* SrTiN2 [P4/nmm, #129]: r2SCAN E_hull 0.0 meV/atom, E_coh per atom 5.62 eV per atom, ρ 4.68 g/cc
* TlGa2Cl8 [C2/m, #12]: r2SCAN+rVV10 E_hull 53 meV/atom, E_coh per atom 2.97 eV per atom, ρ 3.39 g/cc, spin-orbit-corrected formation energy per atom -1.233 eV per atom
* Bi2AlSe2BrCl4 [P-1, #2]: r2SCAN+rVV10 E_hull 0.0 meV/atom, E_coh per atom 3.28 eV per atom, ρ 4.94 g/cc, spin-orbit-corrected formation energy per atom -1.128 eV per atom
* KGaGe2F8 [P-1]: r2SCAN+rVV10 E_hull 78 meV/atom, E_coh per atom 4.20 eV per atom, ρ 3.79 g/cc
* C16H12Cl2N2S3 [C2/c, #15]: r2SCAN+rVV10 E_hull 303 meV/atom, E_coh per atom 4.91 eV per atom, ρ 1.61 g/cc
* SrLaCuGaO5 [Cc, #9]: r2SCAN E_hull 5 meV/atom, E_coh per atom 5.47 eV per atom, ρ 5.96 g/cc
* Li4MgTeO6 [C2, #5]: r2SCAN E_hull 0.0 meV/atom, E_coh per atom 4.39 eV per atom, ρ 4.14 g/cc, spin-orbit-corrected formation energy per atom -2.109 eV per atom
* CsNp(AsO4)2 [P-3, #147]: r2SCAN E_hull 5 meV/atom, E_coh per atom 4.83 eV per atom, ρ 4.72 g/cc, spin-orbit-corrected formation energy per atom -2.030 eV per atom
* InAl2CrSe6 [C2/c]: r2SCAN E_hull 78 meV/atom, E_coh per atom 3.65 eV per atom, ρ 4.88 g/cc
* Sn6NbOF15 [Cc]: r2SCAN E_hull 0.0 meV/atom, E_coh per atom 4.43 eV per atom, ρ 4.52 g/cc, spin-orbit-corrected formation energy per atom -2.591 eV per atom
* Sr2Ru3O8 [C2/m, #12]: r2SCAN E_hull 39 meV/atom, E_coh per atom 5.29 eV per atom, ρ 5.60 g/cc
* NaFe(SO4)2 [C2/m]: r2SCAN+U E_hull 0.0 meV/atom, ρ 3.04 g/cc